Calculated properties

GaAlTe3 (space group Cc, no. 9) by r²SCAN → E_f -0.48 eV per atom
HfZr2Zn3 (space group P4/mmm) by r²SCAN → modulus of rigidity 53.7 GPa, Young modulus 140 GPa, negative ratio of transverse to axial strain 0.30, density 8.52 g/cc, bulk modulus of elasticity 119 GPa, universal anisotropy index A^U 1.5
Ta3V8Pt (space group R3m) by r²SCAN → Re(ε) at 633 nm 0.03, Im(ε) at 633 nm 33
Cs2SiCl5F (space group I4mm, no. 107) by HSE06 → calculated direct band gap 5.07 eV, bandgap calculated with spin–orbit coupling (SOC) 5.07 eV
Ca2Sr2SiGe (space group P-4m2, no. 115), at 4.5 GPa by SevenNet-0 (machine-learned potential) → mean atomic volume 30.3 Å³ per atom
Ba2B12H12 (space group Fm-3) by r²SCAN → electric field gradient V_zz at Ba 0.00 ×10²¹ V/m², electric field gradient V_zz at B -0.57 ×10²¹ V/m², η_Q(B) 0.10, absolute value of eQV_zz/h at the boron nucleus 0.560 MHz, highest nuclear quadrupole resonance frequency of boron 0.281 MHz, electric field gradient V_zz at H 1.85 ×10²¹ V/m²
La2Pd4ZnAl3 (space group C222, no. 21), yttrium-on-lanthanum substitution, 1 in 8 by r²SCAN → density of states within about 0.4 eV of the Fermi energy 0.642 states/eV per atom
Ho2AlSi2 (space group Immm) by r²SCAN → bulk modulus B_0 97 GPa
K2Pt(111) deposited on rhombohedral Al2O3(01-12) by r²SCAN+rVV10 → separation work 0.714 J m-2, shortest distance across the interface 2.55 Å, dipole potential step across the interface -2.70 eV
Bi4TeS5 (space group C2/m, no. 12) by r²SCAN+rVV10 → elastic modulus c46 -6.4 GPa
amorphous 93.6ZrO2–6.4Y2O3 (mol%) by r²SCAN+rVV10 (remark: a learned potential made the glass; this method failed its lab check; its conductivities tend to be low) → Allen–Feldman κ at 600 K 1.25 W/(m·K)
Zr4InGeN2 (space group P-6m2, no. 187) by r²SCAN → minimum zirconium–nitrogen bond distance d_min 2.27 Å, minimum zirconium–germanium bond distance d_min 2.85 Å, minimum zirconium–indium bond distance d_min 3.12 Å